Formula & Space group & Method & Result \\
\hline
MgZr$_{3}$Pd$_{12}$ & P4/mmm & r2SCAN & mean Bader basin volume (Mg) 5.6 Å³; mean Bader basin volume (Zr) 12.4 Å³; mean Bader basin volume (Pd) 17.5 Å³ \\
Sr$_{2}$ZnSnN & P2$_{1}$/m & r2SCAN+rVV10 & mean Bader basin volume (Sr) 20.2 Å³; mean Bader basin volume (Zn) 20.9 Å³; mean Bader basin volume (Sn) 45.3 Å³; mean Bader basin volume (N) 19.1 Å³ \\